Ga6Ir7Sc4 (space group Im-3m) by r2SCAN → ΔE_hull 13 meV/atom, cohesive energy per atom 5.71 eV/atom, DOS at the Fermi level 0.36 per eV per atom, γ_bare 14.4 mJ/(mol K²), ρ_calc 11.92 g/cc, E_form (SOC) -0.817 eV/atom
InAuPd2Sc4 (space group R-3m) by r2SCAN → ΔE_hull 37 meV/atom, cohesive energy per atom 4.55 eV/atom, DOS at the Fermi level 0.64 per eV per atom, γ_bare 12.16 mJ/(mol K²), ρ_calc 7.54 g/cc, E_form (SOC) -0.799 eV/atom
Cu5Ni5Y2 (space group Pmmm) by r2SCAN → ΔE_hull 0.0 meV/atom, cohesive energy per atom 4.50 eV/atom, DOS at the Fermi level 0.36 per eV per atom, γ_bare 10.1 mJ/(mol K²), ρ_calc 7.93 g/cc
Ti4AuGaN2 (space group P-6m2) by r2SCAN → ΔE_hull 18 meV/atom, cohesive energy per atom 5.60 eV/atom, DOS at the Fermi level 0.52 per eV per atom, γ_bare 9.84 mJ/(mol K²), ρ_calc 7.69 g/cc, E_form (SOC) -1.283 eV/atom
Mg4SiGe (space group R-3m) by r2SCAN → entropy at 298.15 K 160.38 J/(mol K)
CrMo3Zr2 (space group R-3m) by r2SCAN → ΔE_hull 35 meV/atom, cohesive energy per atom 5.36 eV/atom, DOS at the Fermi level 0.56 per eV per atom, γ_bare 7.92 mJ/(mol K²), ρ_calc 8.16 g/cc
Zn2SnSiP4 (space group I-4), element: Si by r2SCAN, harmonic → upper edge divided by lower edge of the lowest-frequency gap in the r2SCAN phonon spectrum (set to 1 without a gap) 1.12, zero-point vibrational energy (ZPVE) from the r2SCAN meta-GGA 47.0 meV/atom, r2SCAN phonon entropy Sph(298 K) 208.0 J/(mol K), average vibrational frequency of Si (r2SCAN) 351 cm-1, silicon mean force constant ⟨F⟩ calculated with r2SCAN 235 N/m, 1D u_rms(Si) at 0 K (r2SCAN) 0.0476 Å
CuPd3Sr2 (space group P63/mmc) by r2SCAN → ΔE_hull 24 meV/atom, cohesive energy per atom 3.81 eV/atom, DOS at the Fermi level 0.36 per eV per atom, γ_bare 5.04 mJ/(mol K²), ρ_calc 7.74 g/cc
aluminum selenide (Al2Se3) (space group Cc) by r2SCAN → CV,m at 50 K 36.5 J/(mol K), CV,m at 100 K 68.0 J/(mol K), CV,m at 200 K 100.0 J/(mol K), CV,m at 298 K 112.0 J/(mol K), CV,m at 600 K 121.0 J/(mol K), CV,m at 1000 K 123.5 J/(mol K) [experimental value: heat capacity = 118 J/(mol K) (monoclinic, 298.15 K)]
Co6TmGe6 (space group P6/mmm) by r2SCAN → ΔE_hull 62 meV/atom, DOS at the Fermi level 0.23 per eV per atom, γ_bare 7.2 mJ/(mol K²), ρ_calc 9.29 g/cc, net magnetic moment excluding 4f moments 0.00 μB per formula unit
Y2Th2Cr8Al5GeC6 (space group Amm2), double counting: fixed, bands: pbesol, kelvin: 600 by PBEsol+DMFT at 600 K with a fixed double counting → magnetic-ion contribution to the states at the poorer edge of the DMFT gap (0 if there is no gap or a wide band sets it) 0.00 %, electronic heat capacity coefficient by DMFT 86 mJ/(mol K²)
InCuTiZr (space group P4mm) by r2SCAN → ΔE_hull 96 meV/atom, cohesive energy per atom 4.37 eV/atom, DOS at the Fermi level 0.47 per eV per atom, γ_bare 4.44 mJ/(mol K²), ρ_calc 7.24 g/cc
GaInN2 (space group Cm) by PET-OMAD-S (machine-learned potential) → average linear thermal expansion coefficient at 300 K 3.792 ×10⁻⁶ K⁻¹, mean Gruneisen parameter ⟨γ⟩ (300 K) 0.732, heat capacity at constant pressure (300 K) 75.84 J/(mol K), entropy at 298.15 K 80.92 J/(mol K)
PtPdF5 (space group C2/c) by r2SCAN → ΔE_hull 107 meV/atom, cohesive energy per atom 3.38 eV/atom, DOS at the Fermi level 0.12 per eV per atom, γ_bare 2.03 mJ/(mol K²), ρ_calc 5.93 g/cc, E_form (SOC) -1.362 eV/atom
Sc3Pd2In4 (space group P-6) by r2SCAN → ΔE_hull 0.0 meV/atom, cohesive energy per atom 4.04 eV/atom, DOS at the Fermi level 0.26 per eV per atom, γ_bare 5.58 mJ/(mol K²), ρ_calc 7.30 g/cc
RbCu2UBr8 (space group P-1) by r2SCAN+U → ΔE_hull 78 meV/atom, DOS at the Fermi level 0.29 per eV per atom, γ_bare 8.3 mJ/(mol K²), ρ_calc 4.31 g/cc, DOS at the Fermi level (SOC included) 0.29 per eV per atom